Calculated properties

CuPt2S4 (P2/m, no. 10) (T/K = 600) was studied in DFT (r2SCAN), where its a-axis lattice thermal conductivity equals 5.0 W m⁻¹ K⁻¹, its lattice thermal conductivity κ_l in the b direction equals 4.9 W m⁻¹ K⁻¹ and its lattice part of the thermal conductivity along c equals 3.6 W m⁻¹ K⁻¹. Sr6P3N (R-3) (at 600 K) was studied in r2SCAN+rVV10, where its phononic part of the thermal conductivity equals 1.3 W m⁻¹ K⁻¹, its isotopically pure lattice thermal conductivity equals 1.3 W m⁻¹ K⁻¹, its lattice thermal conductivity at a grain size of 100 nm equals 1.1 W m⁻¹ K⁻¹, its phonon thermal diffusivity equals 1.0 mm²/s, its C_V equals 1.31 MJ/(m³ K) and its anharmonic linewidth/frequency (heat-capacity-weighted, %) equals 5.3. La2NbO6Rb (C2/m, no. 12) (T/K = 600) was studied in DFT (r2SCAN), where its a-axis lattice thermal conductivity equals 1.9 W m⁻¹ K⁻¹, its lattice thermal conductivity κ_l in the b direction equals 2.4 W m⁻¹ K⁻¹ and its lattice part of the thermal conductivity along c equals 1.6 W m⁻¹ K⁻¹. melilite-type Ba2CoO7Si2 (T/K = 300) was studied in r2SCAN+U, where its phononic part of the thermal conductivity equals 2.9 W m⁻¹ K⁻¹, its isotopically pure lattice thermal conductivity equals 2.9 W m⁻¹ K⁻¹, its lattice thermal conductivity at a grain size of 100 nm equals 1.8 W m⁻¹ K⁻¹, its phonon thermal diffusivity equals 1.5 mm²/s, its C_V equals 1.96 MJ/(m³ K) and its anharmonic linewidth/frequency (heat-capacity-weighted, %) equals 2.4. Within DFT (r2SCAN), AlGaLa2O6 (C2/m, no. 12) (T/K = 600) is found to have a phononic part of the thermal conductivity of 2.9 W m⁻¹ K⁻¹, an isotopically pure lattice thermal conductivity of 2.9 W m⁻¹ K⁻¹, a lattice thermal conductivity at a grain size of 100 nm of 2.7 W m⁻¹ K⁻¹, a phonon thermal diffusivity of 0.85 mm²/s, a C_V of 3.41 MJ/(m³ K) and an anharmonic linewidth/frequency (heat-capacity-weighted, %) of 6.8. Within DFT (r2SCAN), GaLa2O6Sc (P2_1/c, no. 14) (T/K = 300) is found to have a phononic part of the thermal conductivity of 4.7 W m⁻¹ K⁻¹, an isotopically pure lattice thermal conductivity of 4.7 W m⁻¹ K⁻¹, a lattice thermal conductivity at a grain size of 100 nm of 3.0 W m⁻¹ K⁻¹, a phonon thermal diffusivity of 1.8 mm²/s, a C_V of 2.67 MJ/(m³ K) and an anharmonic linewidth/frequency (heat-capacity-weighted, %) of 2.8. O6SbScZn2 (R3, no. 146) (T/K = 600) was studied in DFT (r2SCAN), where its phononic part of the thermal conductivity equals 2.5 W m⁻¹ K⁻¹, its isotopically pure lattice thermal conductivity equals 2.5 W m⁻¹ K⁻¹, its lattice thermal conductivity at a grain size of 100 nm equals 2.1 W m⁻¹ K⁻¹, its phonon thermal diffusivity equals 0.71 mm²/s, its C_V equals 3.47 MJ/(m³ K) and its anharmonic linewidth/frequency (heat-capacity-weighted, %) equals 6.1. Y5ScN6 (C2/m) (at 300 K) was studied in DFT (r2SCAN), where its a-axis lattice thermal conductivity equals 7.9 W m⁻¹ K⁻¹, its lattice thermal conductivity κ_l in the b direction equals 7.6 W m⁻¹ K⁻¹ and its lattice part of the thermal conductivity along c equals 7.6 W m⁻¹ K⁻¹. Within DFT (r2SCAN), CuGaSTe (I2_12_12_1, no. 24) (T/K = 600) is found to have an a-axis lattice thermal conductivity of 2.5 W m⁻¹ K⁻¹, a lattice thermal conductivity κ_l in the b direction of 2.6 W m⁻¹ K⁻¹ and a lattice part of the thermal conductivity along c of 2.4 W m⁻¹ K⁻¹. KPrSiS4 (P21) (at 300 K) was studied in r2SCAN+rVV10, where its phononic part of the thermal conductivity equals 0.93 W m⁻¹ K⁻¹, its isotopically pure lattice thermal conductivity equals 0.95 W m⁻¹ K⁻¹, its lattice thermal conductivity at a grain size of 100 nm equals 0.75 W m⁻¹ K⁻¹, its phonon thermal diffusivity equals 0.64 mm²/s, its C_V equals 1.45 MJ/(m³ K) and its anharmonic linewidth/frequency (heat-capacity-weighted, %) equals 3.2. Within DFT (r2SCAN), B27-titanium monoboride (T/K = 600) (remark: metallic, and in good metals electrons carry most of the heat; by r2SCAN, their part is 46 W/(m K) at 300 K; the lattice part leaves out scattering by electrons, so may be too high) is found to have a phononic part of the thermal conductivity of 32 W m⁻¹ K⁻¹, an isotopically pure lattice thermal conductivity of 34 W m⁻¹ K⁻¹, a lattice thermal conductivity at a grain size of 100 nm of 17 W m⁻¹ K⁻¹, a phonon thermal diffusivity of 9.1 mm²/s, a C_V of 3.54 MJ/(m³ K) and an anharmonic linewidth/frequency (heat-capacity-weighted, %) of 0.90. Ca4GeN8Sn3 (R-3m, no. 166) (T/K = 300) was studied in DFT (r2SCAN), where its a-axis lattice thermal conductivity equals 3.9 W m⁻¹ K⁻¹, its lattice thermal conductivity κ_l in the b direction equals 3.9 W m⁻¹ K⁻¹ and its lattice part of the thermal conductivity along c equals 3.4 W m⁻¹ K⁻¹. S5Sm2Sn (Pbam, no. 55) (T/K = 300) was studied in DFT (r2SCAN), where its a-axis lattice thermal conductivity equals 2.4 W m⁻¹ K⁻¹, its lattice thermal conductivity κ_l in the b direction equals 3.2 W m⁻¹ K⁻¹ and its lattice part of the thermal conductivity along c equals 4.6 W m⁻¹ K⁻¹. CaMnSiO4 (Pnma) (at 300 K) was studied in r2SCAN+U, where its phononic part of the thermal conductivity equals 4.8 W m⁻¹ K⁻¹, its isotopically pure lattice thermal conductivity equals 4.8 W m⁻¹ K⁻¹, its lattice thermal conductivity at a grain size of 100 nm equals 3.3 W m⁻¹ K⁻¹, its phonon thermal diffusivity equals 2.0 mm²/s, its C_V equals 2.35 MJ/(m³ K) and its anharmonic linewidth/frequency (heat-capacity-weighted, %) equals 2.4. triclinic nickel(II) metavanadate (T/K = 300) was studied in r2SCAN+U, where its phononic part of the thermal conductivity equals 5.8 W m⁻¹ K⁻¹, its isotopically pure lattice thermal conductivity equals 5.8 W m⁻¹ K⁻¹, its lattice thermal conductivity at a grain size of 100 nm equals 4.2 W m⁻¹ K⁻¹, its phonon thermal diffusivity equals 2.1 mm²/s, its C_V equals 2.75 MJ/(m³ K) and its anharmonic linewidth/frequency (heat-capacity-weighted, %) equals 1.7. Within DFT (r2SCAN), AlB2GaO6 (R-3, no. 148) (T/K = 300) is found to have an a-axis lattice thermal conductivity of 22 W m⁻¹ K⁻¹, a lattice thermal conductivity κ_l in the b direction of 22 W m⁻¹ K⁻¹ and a lattice part of the thermal conductivity along c of 20 W m⁻¹ K⁻¹. SrMg2F6 (P-31m) (at 600 K) was studied in DFT (r2SCAN), where its phononic part of the thermal conductivity equals 2.8 W m⁻¹ K⁻¹, its isotopically pure lattice thermal conductivity equals 2.8 W m⁻¹ K⁻¹, its lattice thermal conductivity at a grain size of 100 nm equals 2.4 W m⁻¹ K⁻¹, its phonon thermal diffusivity equals 0.96 mm²/s, its C_V equals 2.90 MJ/(m³ K) and its anharmonic linewidth/frequency (heat-capacity-weighted, %) equals 5.5. Ca2O8Sn3 (C2/m, no. 12) (T/K = 600) was studied in DFT (r2SCAN), where its a-axis lattice thermal conductivity equals 3.9 W m⁻¹ K⁻¹, its lattice thermal conductivity κ_l in the b direction equals 5.5 W m⁻¹ K⁻¹ and its lattice part of the thermal conductivity along c equals 6.0 W m⁻¹ K⁻¹. Within DFT (r2SCAN), Nd3Si2O8Cl (C2/c) (at 600 K) is found to have a phononic part of the thermal conductivity of 1.1 W m⁻¹ K⁻¹, an isotopically pure lattice thermal conductivity of 1.2 W m⁻¹ K⁻¹, a lattice thermal conductivity at a grain size of 100 nm of 1.1 W m⁻¹ K⁻¹, a phonon thermal diffusivity of 0.43 mm²/s, a C_V of 2.65 MJ/(m³ K) and an anharmonic linewidth/frequency (heat-capacity-weighted, %) of 7.0. GaSi23 (Pm-3n, no. 223) (T/K = 600) was studied in DFT (r2SCAN) (remark: metallic, and in good metals electrons carry most of the heat; the lattice part leaves out scattering by electrons, so may be too high), where its phononic part of the thermal conductivity equals 2.4 W m⁻¹ K⁻¹, its isotopically pure lattice thermal conductivity equals 2.4 W m⁻¹ K⁻¹, its lattice thermal conductivity at a grain size of 100 nm equals 2.1 W m⁻¹ K⁻¹, its phonon thermal diffusivity equals 1.4 mm²/s, its C_V equals 1.78 MJ/(m³ K) and its anharmonic linewidth/frequency (heat-capacity-weighted, %) equals 7.5. BiGeO6Sb (P-31c, no. 163) (T/K = 600) was studied in DFT (r2SCAN), where its a-axis lattice thermal conductivity equals 3.6 W m⁻¹ K⁻¹, its lattice thermal conductivity κ_l in the b direction equals 3.6 W m⁻¹ K⁻¹ and its lattice part of the thermal conductivity along c equals 2.7 W m⁻¹ K⁻¹. magnesium fluosilicate (MgSiF6) (R-3, no. 148) (T/K = 600) was studied in DFT (r2SCAN), where its a-axis lattice thermal conductivity equals 3.0 W m⁻¹ K⁻¹, its lattice thermal conductivity κ_l in the b direction equals 3.0 W m⁻¹ K⁻¹ and its lattice part of the thermal conductivity along c equals 3.9 W m⁻¹ K⁻¹. F6FeMg2 (P4_2/mnm, no. 136) (T/K = 600) was studied in r2SCAN+U, where its phononic part of the thermal conductivity equals 5.0 W m⁻¹ K⁻¹, its isotopically pure lattice thermal conductivity equals 5.0 W m⁻¹ K⁻¹, its lattice thermal conductivity at a grain size of 100 nm equals 4.4 W m⁻¹ K⁻¹, its phonon thermal diffusivity equals 1.4 mm²/s, its C_V equals 3.48 MJ/(m³ K) and its anharmonic linewidth/frequency (heat-capacity-weighted, %) equals 4.1. Within r2SCAN+rVV10, MnInAlSe4 (I-4) (at 600 K) is found to have a phononic part of the thermal conductivity of 2.3 W m⁻¹ K⁻¹, an isotopically pure lattice thermal conductivity of 2.4 W m⁻¹ K⁻¹, a lattice thermal conductivity at a grain size of 100 nm of 1.6 W m⁻¹ K⁻¹, a phonon thermal diffusivity of 1.5 mm²/s, a C_V of 1.54 MJ/(m³ K) and an anharmonic linewidth/frequency (heat-capacity-weighted, %) of 2.8.